DFT results

| Formula | Space group | System | Theory | Result | measured |
|---|---|---|---|---|---|
| cubic LaAg3Fe4O12 | Im-3 | - | r²SCAN | volume 10.9 Å³/atom | - |
| tetragonal TmTl3 | P4/mmm | - | r²SCAN | density 11.60 g/cm³; states at Fermi level 0.633 per eV per atom | - |
| γ-GaSe | R3m | sheet, 1 layer | r2SCAN+D3(BJ) | hole mass (harmonic mean over directions) 3.046 m_e | - |
| Cd2TeSe | P-4m2 | - | GGA-PBEsol | shear modulus (Hill average) 14.60 GPa; Young's modulus (Hill average) 39.66 GPa; highest zone-centre vibration of the computed cell 173.3 cm⁻¹; energy of mixing from CdTe and CdSe in the F-43m structure 13.54 meV/atom; Poisson's ratio (Hill average) 0.358; longitudinal speed of sound in a polycrystal 3.388 km/s | - |
| orthorhombic SrPdIn | Pnma | - | r²SCAN | net magnetic moment 0.00 μB/atom | - |
| trigonal WPtSe4 | P3m1 | - | vdW-DF-cx | density of states within about 0.2 eV of the Fermi level 0.183 states/eV per atom | - |
| hexagonal CaHg2 | P6/mmm | - | r2SCAN+rVV10 | formation energy -0.55 eV/atom | CaHg2 (phase not stated): formation enthalpy = -169 kJ/mol (298 K, Knudsen effusion mass spectrometry) |
| orthorhombic Ba2CrS4 | Cmcm | - | r²SCAN | density 3.60 g/cm³; cohesive energy 4.41 eV/atom | - |
| MnPt(CN)2 | R-3m | - | GGA-PBEsol | net magnetic moment 0.00 μB/atom | - |
| tetragonal SrSnTe2 | P4/mmm | - | GGA-PBEsol | bulk modulus 40 GPa | - |
| Tc13ZnSi21P | P-1 | - | HSE | computed band gap 1.50 eV | - |
| tetragonal RbV4O8 | I4/m | - | r²SCAN | net magnetic moment 0.38 μB/atom | - |
| AgP2 | P21/c | - | a learned potential, quasi-harmonic to first order, on a structure that the potential relaxed and DFT didn't | mean linear thermal expansion at 300 K by a learned potential 10.2 10⁻⁶/K; mean linear thermal expansion from 300 to 1000 K by a learned potential 11.1 10⁻⁶/K; mean Grüneisen parameter at 300 K by a learned potential 1.17; thermal pressure coefficient at 300 K by a learned potential 2.27 MPa/K | - |
| hexagonal MnVC2 | P-6m2 | -3% uniaxial strain along [0001] | GGA-PBE | computed band gap 0.00 eV | - |
| tetragonal ZnMnF4 | I4_1md | - | r2SCAN+U+rVV10 | computed least direct gap 3.05 eV | - |
| Sc2AlN3 | P21/m | - | r2SCAN+D3(BJ)-ATM | hole mass (harmonic mean over directions) 0.438 m_e | - |
| K3Bi2O2F5 | I4/mmm | - | r2SCAN, from the elastic constants | longitudinal sound speed of a polycrystal 3.96 km/s; shear sound speed of a polycrystal 2.10 km/s; Debye temperature from the elastic constants 263 K | - |
| hexagonal TaGa2 | P6/mmm | - | GGA-PBE | volume 16.3 Å³/atom | - |
| RbHf2AsS3 | Cm | - | HSE | computed band gap 0.78 eV | - |
| CsAu3S2 | P-3m1 | - | an independent-particle absorption spectrum (r2SCAN, shifted to HSE06's gap) | electronic permittivity by independent particles 5.37; Abbe number 9.9; spread of the onset of absorption between polarisations 0.08 eV; computed height of the onset of absorption above the band gap 0.19 eV | - |
| rhombohedral GeBi2S2Te2 | R3m | 2D form, 1 layer | rVV10 | cleavage energy 0.40 J/m2 | - |
| AgCNi3 | Pm-3m | - | revPBE | computed band gap 0.00 eV | - |
| orthorhombic KMn2AsS | Cmmm | - | r²SCAN | density 3.69 g/cm³; energy above competing phases 6 meV/atom; cohesive energy 3.57 eV/atom | - |
| CaBiO2I | I4mm | - | r2SCAN+rVV10 | volume 21.0 Å³/atom | - |